## Th3SiAs2 [P4/nmm]
r2SCAN meta-GGA results
unit cell volume: 328.8 Å³
number of formula units Z: 2
volume per atom: 27.40 Å³

## orthorhombic zinc monoarsenide
B3LYP results
unit cell volume: 333.8 Å³
number of atoms in the cell: 16

## Ca6RhPt [Amm2]
r²SCAN+rVV10 results
unit cell volume: 477.6 Å³
number of atoms in the cell: 16
volume per atom: 29.85 Å³

## trigonal Ta1 Ti1 W1 [No. 156]
SevenNet-0 (machine-learned potential) results
unit cell volume: 51.02 Å³
number of atoms in the cell: 3

## orthorhombic Fe1 Mn1 Pd1 Pt1 [No. 47]
SevenNet-0 (machine-learned potential) results
unit cell volume: 55.15 Å³
number of formula units Z: 1
volume per atom: 13.79 Å³

## triclinic Au1 Br6 Cs1 [No. 2]
r²SCAN+rVV10 results
unit cell volume (8 atoms): 270.1 Å³

## trigonal Hg3 S5 Se3 Zn5 [No. 156]
r2SCAN meta-GGA results
unit cell volume: 368.4 Å³
number of atoms in the cell: 16
volume per atom: 23.02 Å³

## tetragonal Al2 Cd1 Ir2 Mg1 Rh2 [No. 115]
DFT (PBEsol) results
unit cell volume: 114.3 Å³
number of formula units Z: 1

## rhombohedral Cl6 Ga1 Sb1 [No. 148]
SevenNet-0 (machine-learned potential) results
unit cell volume (hexagonal axes): 641.4 Å³
number of formula units Z: 3

## cubic Cu3 O12 V4 [No. 204]
r²SCAN+U results
unit cell volume (Z = 2): 371.6 Å³
volume per atom: 9.780 Å³

## trigonal As1 Cl1 Cu2 [No. 156]
SevenNet-l3i5 (machine-learned potential) results
remark: doubtful: it relaxed to a cell whose proportions differ from the given one's by over 8%
unit cell volume: 72.16 Å³
number of atoms in the cell: 4

## monoclinic Mg1 S1 Se1 Te2 Zn3 [No. 8]
HSE06 hybrid DFT results
unit cell volume: 415.1 Å³
number of atoms in the cell: 16